When a Ba dopant on a K site (Ba_{K}) in KZr(HPO4)(PO4) (P2/c) (on the 2e position, fractional coordinates 0, 0.02, 0.25) is calculated with r2SCAN with HSE06 band edges (remark: further charges may be stable), the (1+/0) CTL above the VBM is 4.85 eV and the donor ionization energy (1+/0) is 1.33 eV.

We ran DFT-r2SCAN on Ca2BiSbO6 (R3) and found that its basal-plane hole effective mass is 2.8 mₑ and its hole effective mass along the c axis is 1.5 mₑ.

When AuSbS2 (R-3m) is calculated with r2SCAN+rVV10, the average partial charge on gold by Bader partitioning is 0.17 e, the average partial charge on antimony by Bader partitioning is 1.32 e and the average partial charge on sulfur by Bader partitioning is -0.75 e.

When Eu2(CN2)F2 (P-3m1) is calculated with r2SCAN shifted to the HSE06 gap, the refractive index in the long-wavelength limit is 1.89, the ion-clamped dielectric constant is 3.56, the real part of the complex refractive index at 589 nm is 2.04, the long-wavelength birefringence is 0.243, the double refraction for 589 nm light is 0.261 and the direct absorption edge (α = 1 μm⁻¹) is 2.32 eV.

We ran DFT-r2SCAN on Na4Sc3AlS8 (R-3m) and found that its average electron effective mass is 0.55 mₑ.

We ran r2SCAN+rVV10 on the rubidium thulium sulfide RbTmS2 (R-3m) (remark: 4f levels left out) and found that its E_above_hull is 0.0 meV per atom and its ρ is 5.08 g/cm³.

We ran DFT-r2SCAN on the barium lanthanum vanadium nitride BaLa2VN4 (Cmcm) and found that its DOS at EF is 0.40 per eV per atom.

We ran DFT-r2SCAN on the lanthanum gold germanide La4Au3Ge (Pmm2) and found that its shear modulus is 19 GPa and its elastic modulus is 51 GPa.